Calculated properties

HSE06 run on BaSr2NiS3O (C2/c, No. 15) finished: cell volume V = 795.4 Å³, number of atoms in the cell = 32
r²SCAN run on Cu4Ca2SiGeS8 (Amm2, No. 38) finished: cell volume V = 637.3 Å³, number of formula units Z = 2, volume per atom = 19.91 Å³
r2SCAN+rVV10 run on cubic BaF2 (Fm-3m) finished: volume of the unit cell (12 atoms) = 234.1 Å³
GGA-PBEsol run on β-Sn3N4 finished: conventional cell volume (14 atoms) = 233.6 Å³
r²SCAN run on Hf2BBi2 (R-3m, No. 166) finished: cell volume (hexagonal axes, 15 atoms) = 368.7 Å³
PBE+D3(BJ) run on ordered TaMoS2.5Se1.5 (Pm, No. 6) finished: unit cell volume = 227.5 Å³, number of atoms in the cell = 12
PET-MAD-S 1.6 (machine-learned potential) run on zinc-blende AlN finished: unit cell volume = 83.51 Å³, number of formula units Z = 4
r²SCAN run on Cs2SrSnI6 (P21/c) finished: unit cell volume (20 atoms) = 943.0 Å³, volume per atom = 47.15 Å³